MACE-MPA-0 (machine-learned potential) run on Ba2PbSrO4 (space group Cmmm) finished: cell volume V = 320.4 Å³, number of atoms in the cell = 16
r²SCAN run on HfWO5 (space group Pm) finished: cell volume V = 180.7 Å³, number of atoms in the cell = 14, volume per atom = 12.91 Å³
r²SCAN run on orthorhombic Ni2NbTa (space group Imma, no. 74) finished: cell volume V = 229.1 Å³, number of formula units Z = 4
r²SCAN run on orthorhombic MnScB4 (space group Pbam, no. 55) finished: cell volume V (24 atoms) = 211.0 Å³, volume per atom = 8.790 Å³
r2SCAN+D3(BJ)-ATM run on VGeO4 (space group I-4) finished: cell volume V (Z = 2) = 207.3 Å³
PBE+D3(BJ) run on Zr2S2SeTe (space group P3m1) finished: cell volume V = 144.0 Å³, number of formula units Z = 1
r²SCAN run on orthorhombic VThB4 (space group Cmmm, no. 65) finished: cell volume V = 262.9 Å³, number of atoms in the cell = 24, volume per atom = 10.95 Å³
TM run on rhombohedral molybdenum triboride (space group R-3m, no. 166) finished: cell volume V (hexagonal axes) = 217.8 Å³, number of formula units Z = 6, volume per atom = 9.073 Å³